Simulation summary

LiPN2 (I-42d) by HSE06 -> enthalpy of formation -0.89 eV per atom